TaMoSe3Te (P3m1) / PBEsol+DMFT / γ_el 7.296 mJ/(mol K²)
Au₂Co₈ScTi (P4̄m2) / PBEsol+DMFT / γ_el 182.5 mJ/(mol K²)
Zr7TiC2N2 (Imm2) / PBEsol+DMFT / γ_el 21.46 mJ/(mol K²)
CoCuFeGeSn (Pmma) / PBEsol+DMFT / γ_el 20.405 mJ/(mol K²)
Co5Al (P-62m) / PBEsol+DMFT / γ_el 62.40 mJ/(mol K²)
LaHf2Ni (P4/mmm) / PBEsol+DMFT / γ_el 12.452 mJ/(mol K²)
NbS₈WZr₂ (P3m1), under an applied pressure of 0.5 GPa / PBEsol+DMFT / γ_el 7.92 mJ/(mol K²)
Te₃V (Cmcm), under an applied pressure of 2 GPa / PBEsol+DMFT / γ_el 5.824 mJ/(mol K²)
HgNi (Pm-3m) / PBEsol+DMFT / γ_el 4.070 mJ/(mol K²)
Hf5Os4Co (P4/mmm) / PBEsol+DMFT / γ_el 9.95 mJ/(mol K²)
AuTi₃ (P4/mmm), constrained to the Zr₃Au lattice / PBEsol+DMFT / γ_el 19.948 mJ/(mol K²)
Ni12In2AlGa (I4/mmm), -0.8% biaxial strain in the (001) plane / PBEsol+DMFT / γ_el 92.05 mJ/(mol K²)